DFT-HSE06 gives SrScIr4 (F-43m, cubic) a unit cell volume of 422.4 Å³ and a number of atoms in the cell of 24.

MACE-MPA-0 (machine-learned potential) gives tin(IV) sulfide (SnS2) (Pa-3, cubic) a unit cell volume of 263.0 Å³ and a number of formula units Z of 4.

MACE-MPA-0 (machine-learned potential) gives silver gallium diselenide (AgGaSe2) (R-3m, rhombohedral) a unit cell volume (hexagonal axes, Z = 3) of 250.3 Å³.

DFT-PBEsol predicts that CoRuTa4 (P4/mmm) has a unit cell volume (Z = 1) of 107.4 Å³ and a volume per atom of 17.90 Å³.

DFT-r2SCAN predicts that Sc5Ir4Ag (P4/mmm, tetragonal) has a unit cell volume of 172.5 Å³, a number of atoms in the cell of 10 and a volume per atom of 17.25 Å³.

DFT-r2SCAN predicts that K8Sr8Zr3Ti5Ru8O48 (R3m, rhombohedral) has a unit cell volume (hexagonal axes) of 2950 Å³ and a number of atoms in the cell of 240.

DFT-PBE predicts that Sr2TiZrO6 (P4/mmm, tetragonal) has a unit cell volume (10 atoms) of 135.6 Å³.

DFT-PBEsol predicts that BaPuO3 (Pm-3m) has a unit cell volume (5 atoms) of 82.24 Å³.

r²SCAN+rVV10 gives Ra4CaSe5 (R-3m, rhombohedral) a unit cell volume (hexagonal axes, 30 atoms) of 1094 Å³.

DFT-PBE gives rock-salt SiC (Fm-3m) a unit cell volume (8 atoms) of 67.26 Å³.

r²SCAN+rVV10 predicts that Cs2OsCl5F (I4mm, tetragonal) has a unit cell volume of 509.0 Å³, a number of atoms in the cell of 18 and a volume per atom of 28.28 Å³.

PET-MAD-S 1.6+D3(BJ) (machine-learned potential) predicts that CaCdF4 (P4/nmm) has a unit cell volume of 163.3 Å³ and a number of atoms in the cell of 12.

PET-MAD-S 1.6 (machine-learned potential) predicts that TiMo3 (Immm, orthorhombic) has a unit cell volume of 125.4 Å³ and a number of atoms in the cell of 8.

DFT-PBEsol predicts that SrSn5 (Immm, orthorhombic) has a unit cell volume of 338.8 Å³ and a number of formula units Z of 2.

rSCAN gives gold monoiodide (AuI) (F-43m, cubic) a unit cell volume of 269.7 Å³ and a number of atoms in the cell of 8.

DFT-PBEsol predicts that InGaNSb (P3m1) has a unit cell volume of 85.55 Å³ and a number of atoms in the cell of 4.